Simulation summary

crystal, symmetry, method, result, lab value
Li15Cu8Sn6, R-3m, r2SCAN meta-GGA, density 4.94 g/cm³; energy above competing phases 58 meV/atom; cohesive energy 2.83 eV/atom; states at Fermi level 0.19 per eV per atom, -
MnNiRuSb, F-43m, r2SCAN meta-GGA, density 9.57 g/cm³; energy above competing phases 156 meV/atom; cohesive energy 4.31 eV/atom; states at Fermi level 0.93 per eV per atom, -
Tl2WO4, C2, DFT (PBE), density 7.20 g/cm³; energy above competing phases -170 meV/atom; cohesive energy 5.22 eV/atom, Tl2WO4 (hexagonal): density = 7.854 g/cm³
Cs2MgH4, Pnma, r2SCAN+rVV10, density 2.86 g/cm³; cohesive energy 2.13 eV/atom, -
RhNbO4, Cmmm, r2SCAN meta-GGA, density 6.40 g/cm³; energy above competing phases 33 meV/atom; cohesive energy 5.91 eV/atom, -
LiCeMgHg, P4/nmm, r2SCAN meta-GGA, density 6.35 g/cm³; energy above competing phases 20 meV/atom; cohesive energy 2.19 eV/atom; states at Fermi level 0.48 per eV per atom, -
RuPdAl2, Fm-3m, r2SCAN meta-GGA, density 8.02 g/cm³; cohesive energy 5.24 eV/atom; states at Fermi level 0.356 per eV per atom, -
Cu2TcOCl4, C2/m, r2SCAN+rVV10, density 4.06 g/cm³; energy above competing phases 81 meV/atom; cohesive energy 3.76 eV/atom; states at Fermi level 0.54 per eV per atom, -
RbFeAl2F9, Cmmm, DFT (PBE), density 3.47 g/cm³; energy above competing phases 12 meV/atom; cohesive energy 4.84 eV/atom, -
TiMnFe, Cmcm, DFT (PBE), density 7.04 g/cm³; energy above competing phases 19 meV/atom; cohesive energy 4.97 eV/atom; states at Fermi level 1.31 per eV per atom, -
Cr2VMoO8, Immm, r2SCAN+U, density 5.14 g/cm³, -
BaSr2UO6, Pc, r2SCAN meta-GGA, density 6.38 g/cm³; energy above competing phases 11 meV/atom; cohesive energy 6.15 eV/atom, -
SnP2Se6, Fdd2, r2SCAN+rVV10, density 4.21 g/cm³; energy above competing phases 36 meV/atom; cohesive energy 3.17 eV/atom, -
KNbF6, Fm-3m, r2SCAN meta-GGA, density 2.17 g/cm³; energy above competing phases 13 meV/atom; cohesive energy 4.96 eV/atom, -
LiNi2Si2, I4/mmm, r2SCAN meta-GGA, density 4.48 g/cm³; cohesive energy 4.43 eV/atom; states at Fermi level 0.36 per eV per atom, -
Li7PH4, I4/mmm, DFT (PBEsol), density 1.17 g/cm³, -
Mn2SeS, Pmmn, r2SCAN+rVV10, density 5.07 g/cm³; energy above competing phases 8 meV/atom; cohesive energy 4.19 eV/atom, -
Tl2Zr5Se8Br6, P-3, r2SCAN+rVV10, density 5.44 g/cm³; energy above competing phases 14 meV/atom; cohesive energy 4.57 eV/atom, -
SrCu2Sn2, C2/m, r2SCAN meta-GGA, density 6.72 g/cm³; energy above competing phases -2 meV/atom; cohesive energy 3.60 eV/atom; states at Fermi level 0.37 per eV per atom, -
ThSe, Pm-3m, r2SCAN meta-GGA, density 10.50 g/cm³; energy above competing phases 165 meV/atom; cohesive energy 5.79 eV/atom; states at Fermi level 0.41 per eV per atom, "ThSe (NaCl type, Fm-3m): density = 10.18 g/cm³ (X-ray density, X-ray diffraction)"
PmMgAg2, Fm-3m, DFT (PBEsol), density 7.45 g/cm³; states at Fermi level 0.96 per eV per atom, -
Li2Sn3O7, C2/m, r2SCAN+rVV10, density 5.66 g/cm³; energy above competing phases 115 meV/atom; cohesive energy 4.72 eV/atom, -
Ba2Cd2SbAs2, C2/m, r2SCAN+rVV10, density 6.04 g/cm³; cohesive energy 3.22 eV/atom; states at Fermi level 0.018 per eV per atom, -
Be4BN, P4/mmm, r2SCAN meta-GGA, density 2.36 g/cm³; cohesive energy 4.69 eV/atom; states at Fermi level 0.02 per eV per atom, -